Compound	Symmetry	Method	Local spin moment on Ti [μB]
Ge3Ti5	P63/mcm	vdW-DF2	0.00
BrOTi	Pmmn	SCAN	0.66